DFT results

Compound	Symmetry	Functional	Result
orthorhombic F6FrMo	Immm	r2SCAN+U	Mo 4d electron count per atom (filled states) 3.1; centre of gravity of the occupied Mo 4d states with respect to the top of the valence band -5.41 eV; F 2p electron count per atom (filled states) 5.5; centre of gravity of the occupied F 2p states with respect to the top of the valence band -4.25 eV
triclinic BrI4K	P-1	r2SCAN+rVV10	K 3p electron count per atom (filled states) 6.0; centre of gravity of the occupied K 3p states with respect to the top of the valence band -13.04 eV; I 5p electron count per atom (filled states) 5.1; centre of gravity of the occupied I 5p states with respect to the top of the valence band -1.64 eV; Br 4p electron count per atom (filled states) 5.4; centre of gravity of the occupied Br 4p states with respect to the top of the valence band -1.87 eV
LaRu2Ge2	I4/mmm	DFT-r2SCAN	La 5d electron count per atom (filled states) 2.0; mean energy of the filled lanthanum 5d states measured from the Fermi level -2.67 eV; La 4f electron count per atom (filled states) 0.2; mean energy of the filled lanthanum 4f states measured from the Fermi level -1.84 eV; Ru 4d electron count per atom (filled states) 7.5; mean energy of the filled ruthenium 4d states measured from the Fermi level -2.21 eV
HfTi3As2	I4mm	DFT-r2SCAN	Hf 5d electron count per atom (filled states) 3.3; mean energy of the filled hafnium 5d states measured from the Fermi level -2.75 eV; Ti 3d electron count per atom (filled states) 3.0; mean energy of the filled titanium 3d states measured from the Fermi level -1.60 eV; As 4s electron count per atom (filled states) 1.5; mean energy of the filled arsenic 4s states measured from the Fermi level -12.28 eV
tetragonal GaMnPd14	P4/mmm	DFT-r2SCAN	Ga 4p electron count per atom (filled states) 2.0; mean energy of the filled gallium 4p states measured from the Fermi level -3.93 eV
monoclinic Ge2Na4PbSe6	C2	r2SCAN+rVV10	Se 4p electron count per atom (filled states) 4.8; centre of gravity of the occupied Se 4p states with respect to the top of the valence band -2.03 eV
Na4Sn2Si3O12	R-3c	DFT-r2SCAN	Sn 5s electron count per atom (filled states) 0.6; centre of gravity of the occupied Sn 5s states with respect to the top of the valence band -7.32 eV; Sn 5p electron count per atom (filled states) 0.9; centre of gravity of the occupied Sn 5p states with respect to the top of the valence band -4.65 eV; Si 3p electron count per atom (filled states) 0.9; centre of gravity of the occupied Si 3p states with respect to the top of the valence band -3.81 eV
MnCrTeO6	C2/c	r2SCAN+U	Te 5p electron count per atom (filled states) 1.2; centre of gravity of the occupied Te 5p states with respect to the top of the valence band -6.48 eV; O 2p electron count per atom (filled states) 5.0; centre of gravity of the occupied O 2p states with respect to the top of the valence band -3.66 eV